DFT results

Crystal  Space group  Case  Functional  Remark  Result
DyCo2Si2  I4/mmm  -  r²SCAN  -  N_5d(E<sub>F</sub>) of Dy in states/(eV·Dy atom) 0.45; N_3d(E<sub>F</sub>) of Co in states/(eV·Co atom) 0.57; N_3p(E<sub>F</sub>) of Si in states/(eV·Si atom) 0.17
CeCuAsN  P4/nmm  -  r²SCAN  -  shear elastic modulus 44 GPa; modulus of elasticity in tension 113 GPa
LiNO3·3H2O  No. 63  p-type transport  r2SCAN+SOC  The holes are so heavy that they may hop rather than move in bands, which the calculation assumes  thermoelectric power (TEP) at 300 K with doping of 1e+18 per cubic centimetre 774 μV/K; thermoelectric power (TEP) at 300 K with doping of 1e+19 per cubic centimetre 576 μV/K; thermoelectric power (TEP) at 300 K with doping of 1e+20 per cubic centimetre 378 μV/K; thermoelectric power (TEP) at 300 K with doping of 1e+21 per cubic centimetre 182 μV/K
Rb2SbB3O8  P21/c  self-trapped hole  r²SCAN  -  E<sub>trap</sub> 1.07 eV; energy level above the valence band maximum 2.38 eV; distortion energy E<sub>dist</sub> 1.31 eV; migration barrier 0.47 eV